First-principles data

Task: estimate the r2SCAN+rVV10 result for Zn2NF (space group #26).
Answer: conventional cell volume 102.3 Å³, number of atoms in the cell 8 and volume per atom 12.79 Å³

Task: estimate the r2SCAN+D3(BJ) result for InAlP2 (space group #115).
Answer: conventional cell volume 181.2 Å³ and number of formula units Z 2

Q: What does PBE+D3(BJ) give for HfZr2TiTe8 (space group #10)?
A: The conventional cell volume (12 atoms) is 328.9 Å³ and the volume per atom is 27.41 Å³.

Q: What does LDA give for LaScSe2O2 (space group #41)?
A: The conventional cell volume is 417.3 Å³ and the number of atoms in the cell is 24.

Q: What does r2SCAN+SOC give for RbB3S5 (space group P1)?
A: The conventional cell volume (9 atoms) is 198.8 Å³.

Q: What does PET-OMat-S (machine-learned potential) give for Ta3CrVC5 (space group #160)?
A: The conventional cell volume (hexagonal axes) is 309.5 Å³ and the number of formula units Z is 3.

Q: What does HSE give for SrSbO3 (space group #12)?
A: The conventional cell volume (Z = 4) is 286.0 Å³ and the volume per atom is 14.30 Å³.

Q: What does MEAM (force field) give for MnFe (space group #65)?
A: The conventional cell volume is 145.4 Å³ and the number of atoms in the cell is 12.

Q: What does HISS give for Pb2Sn2SeS3 (space group #65)?
A: The conventional cell volume is 415.8 Å³ and the number of formula units Z is 2.

Q: What does r²SCAN give for Sc3In3TiS8 (space group #166)?
A: The conventional cell volume (hexagonal axes) is 1038 Å³ and the number of atoms in the cell is 45.

Task: estimate the RPBE result for CdHgSeTe (space group R3m).
Answer: conventional cell volume (hexagonal axes, 12 atoms) 415.6 Å³

Q: What does r2SCAN+rVV10 give for RbLaS2 (space group #166)?
A: The conventional cell volume (hexagonal axes) is 364.2 Å³ and the number of atoms in the cell is 12.